Calculated properties

formula & space group & system & theory & result \\
\hline
monoclinic AlVSe4 (aluminum vanadium selenide) & P2/m, monoclinic & - & rev-vdW-DF2 & energy of formation -0.62 eV per atom \\
hexagonal YAgAs (yttrium silver arsenide) & P-6m2, hexagonal & - & PET-OMat-S (machine-learned potential) & bulk modulus 78 GPa \\
tetragonal PbGeTe4 & I422, tetragonal & -0.5% biaxial strain parallel to (001) & DFT (PBEsol) & lowest optical phonon at the zone centre (negative if imaginary) -85.90 cm⁻¹ \\
triclinic NiFe3V2(PO4)6 & P1, triclinic & - & r2SCAN+U & elastic constant (C11) 189 GPa; elastic constant (C12) 134 GPa; elastic constant (C13) 125 GPa; elastic constant (C22) 212 GPa; elastic constant (C23) 135 GPa; elastic constant (C33) 223 GPa \\
CoPdTeO6 & P-31c & - & r2SCAN+U & energy of formation -1.02 eV per atom \\
CsAcF4 & P4/mmm & +2% uniaxial strain along [001] & DFT (r2SCAN) & computed band gap 6.61 eV \\
triclinic C4H8Li2O8(010) & P-1, triclinic & outermost layer a half-occupied layer of H, subsurface a half-occupied layer of Li, O, a half-occupied layer of H and O, from the bulk band edges & r2SCAN+rVV10 & surface ionization energy 5.77 eV \\
rhombohedral CuTaF6 (copper tantalum fluoride) & R-3, rhombohedral & - & DFT (r2SCAN) & flatness of the equilibrium shape 1; elongation of the equilibrium shape 1.12; formation energy of a 5 nm particle -2.891 eV per atom \\